Computed values

## WTe2 in R3m
rVV10 results
unit cell volume (hexagonal axes, Z = 3): 240.8 Å³
volume per atom: 26.76 Å³

## monoclinic Mn2O3 in C2/c
r²SCAN+U results
unit cell volume: 283.2 Å³
number of atoms in the cell: 20

## ScPt2Zn3 in P6/mmm
PET-MAD-S 1.6 (machine-learned potential) results
unit cell volume (Z = 1): 97.09 Å³

## NbW2Mo2S10 in Cm
rVV10 results
unit cell volume: 560.8 Å³
number of atoms in the cell: 30

## TaNO in I41md
optB88-vdW results
unit cell volume (12 atoms): 159.9 Å³

## monoclinic KSCN in Cm
DFT-r2SCAN results
unit cell volume: 197.5 Å³
number of formula units Z: 2

## orthorhombic K2Au2SnS4 in Fddd
DFT-r2SCAN results
unit cell volume: 1958 Å³
number of atoms in the cell: 72

## open-framework Si (Si24) in Cmcm
vdW-DF-C09 results
unit cell volume (24 atoms): 531.2 Å³

## rhombohedral BaNi2Zn in R-3m
DFT-r2SCAN results
unit cell volume (hexagonal axes, 12 atoms): 247.4 Å³

## hexagonal Sc2InAlO6 in P-6m2
SevenNet-0 (machine-learned potential) results
unit cell volume (10 atoms): 120.5 Å³

## rhombohedral RbSmO2 in R-3m
MACE-MPA-0 (machine-learned potential) results
unit cell volume (hexagonal axes, Z = 3): 224.6 Å³

## tetragonal BaGa3Si in I4mm
DFT-PBEsol results
unit cell volume: 212.5 Å³
number of atoms in the cell: 10

## orthorhombic Pb4C3Ge in Amm2
DFT-r2SCAN results
unit cell volume: 351.0 Å³
number of formula units Z: 2

## trigonal YGaN2 in P3m1
DFT-PBE results
unit cell volume (Z = 1): 60.58 Å³

## orthorhombic Ta3Nb5Si6 in Amm2
SevenNet-l3i5 (machine-learned potential) results
unit cell volume: 452.6 Å³
number of formula units Z: 2
volume per atom: 16.16 Å³

## tetragonal KYTiO4 in P-421m
r²SCAN+rVV10 results
unit cell volume (28 atoms): 373.5 Å³

## orthorhombic Ba3Tb2P4S16 in Pbcn
DFT-PBE results
unit cell volume: 2597 Å³
number of formula units Z: 4

## Pt
DFT-r2SCAN results
unit cell volume: 61.31 Å³
number of atoms in the cell: 4

## Gd4NiHf2O12 in P-1
DFT-r2SCAN results
unit cell volume: 241.5 Å³
number of formula units Z: 1

## tetragonal CaPt2AlSn in P4/nmm
AM05 results
unit cell volume (10 atoms): 198.6 Å³
volume per atom: 19.86 Å³

## tetragonal La3FeSb in P4mm
DFT-r2SCAN results
unit cell volume: 144.0 Å³
number of atoms in the cell: 5

## cubic LaY in Fd-3m
DFT-r2SCAN results
unit cell volume (32 atoms): 1117 Å³
volume per atom: 34.92 Å³

## orthorhombic Ba2SnTe3 in Pnma
r²SCAN+rVV10 results
unit cell volume (Z = 4): 942.7 Å³

## rhombohedral LiDyS2 in R-3m
DFT-r2SCAN results
unit cell volume (hexagonal axes): 492.2 Å³
number of formula units Z: 6

## monoclinic ScTaFeGe2 in C2/m
MACE-MPA-0 (machine-learned potential) results
unit cell volume: 317.7 Å³
number of formula units Z: 4
volume per atom: 15.88 Å³

## cubic ScHfIr2 in Fm-3m
PET-OMAD-S (machine-learned potential) results
unit cell volume: 267.7 Å³
number of formula units Z: 4

## orthorhombic C2H6Br3InSe in Pnma
r²SCAN+rVV10 results
unit cell volume: 916.2 Å³
number of formula units Z: 4

## rhombohedral Zr2CN in R-3m
DFT-PBE results
unit cell volume (hexagonal axes, Z = 3): 151.2 Å³
volume per atom: 12.60 Å³

## RbEuO2 in R-3m
MACE-MPA-0 (machine-learned potential) results
unit cell volume (hexagonal axes, Z = 3): 221.7 Å³

## orthorhombic Rh2Sn in Pnma
PET-MAD-S 1.6 (machine-learned potential) results
unit cell volume (Z = 4): 189.0 Å³
volume per atom: 15.75 Å³

## orthorhombic NaZnSnSb in P212121
r²SCANh results
unit cell volume (16 atoms): 422.7 Å³
volume per atom: 26.42 Å³

## tetragonal Nb2FeNiSn2 in I-42d
vdW-DF3-opt2 results
unit cell volume: 417.9 Å³
number of formula units Z: 4
volume per atom: 17.41 Å³